formula; symmetry; functional; remark; result
Mg₂Ir₅AlB₂; #127; r2SCAN meta-GGA; -; "unit cell volume 257.2 Å³; number of atoms in the cell 20"
PbCl₂; #225; DFT (PBE); -; cell volume V (Z = 4) 351.9 Å³
CsCu4Sn2; R-3m; r2SCAN+rVV10; -; unit-cell volume (hexagonal axes, 21 atoms) 462.0 Å³
KI; #225; DFT (PBE); -; "volume of the conventional unit cell (Z = 4) 370.2 Å³; volume per atom 46.27 Å³"
SrScZn2Ga2; P-3m1; r2SCAN meta-GGA; -; cell volume V (Z = 1) 125.2 Å³
CoNiCu5; Cm; DFT (PBEsol); -; "volume of the unit cell (14 atoms) 154.2 Å³; volume per atom 11.01 Å³"
MgMn₃O₇; #148; r2SCAN+U; -; unit-cell volume (hexagonal axes, Z = 6) 716.1 Å³
InNbC₂; #186; DFT (PBEsol); doubtful; "unit cell volume 119.9 Å³; number of atoms in the cell 8"
Pt₂SnGeSe₂; #4; r2SCAN meta-GGA; -; "unit cell volume 237.9 Å³; number of formula units Z 2"
BaY₄Zn₅; #123; r2SCAN meta-GGA; -; cell volume (Z = 1) 243.6 Å³
monoclinic AlGaO₃; -; DFT (PBEsol); -; "volume of the conventional unit cell 197.8 Å³; number of formula units Z 4"
GdMgRh₂; #225; DFT (PBE); -; "unit-cell volume 288.5 Å³; number of formula units Z 4"
Ag2CdSiS2Se2; C2; r2SCAN meta-GGA; -; "cell volume 381.3 Å³; number of formula units Z 2"
AgPtPd2; P4/mmm; optB88-vdW; -; unit cell volume (Z = 1) 64.21 Å³
CSe₂; #64; HSE06+D3; -; cell volume (12 atoms) 395.4 Å³
MoRu₄Ga₃; #229; r2SCAN meta-GGA; -; "cell volume (Z = 2) 221.0 Å³; volume per atom 13.81 Å³"
InGaNSb; #160; SCAN; -; "cell volume (hexagonal axes) 258.8 Å³; number of formula units Z 3; volume per atom 21.56 Å³"
ScHfLuTi₅; #38; MACE-MPA-0 (machine-learned potential); -; "cell volume 314.7 Å³; number of atoms in the cell 16; volume per atom 19.67 Å³"
Al3In5O12; P1; SevenNet-0 (machine-learned potential); -; "unit cell volume (20 atoms) 218.8 Å³; volume per atom 10.94 Å³"
ZnMnBr₄; #166; r2SCAN+U+rVV10; -; unit cell volume (hexagonal axes, 18 atoms) 465.8 Å³
CuZnP4O12; C2/c; r2SCAN+U; -; "unit cell volume 843.8 Å³; number of atoms in the cell 72; volume per atom 11.72 Å³"
Lu2MnAl; Pbcm; DFT (PBE); -; "volume of the unit cell 343.5 Å³; number of atoms in the cell 16"
Al₄Sb₃As; #215; r2SCAN meta-GGA; -; "unit cell volume 222.2 Å³; number of formula units Z 1"
HfTaB₂C; #166; r2SCAN meta-GGA; -; "volume of the conventional unit cell (hexagonal axes, 30 atoms) 310.5 Å³; volume per atom 10.35 Å³"